Calculated properties

Crystal  Space group  Method  Energy above hull [meV/atom]  States at Fermi level [per eV per atom]  Unenhanced Sommerfeld coefficient [mJ/(mol K²)]  Density [g/cm³]  States at Fermi level with spin-orbit coupling [per eV per atom]
NpAm6O12  R-3  r2SCAN+U  0.0  0.47  21.1  10.94  0.60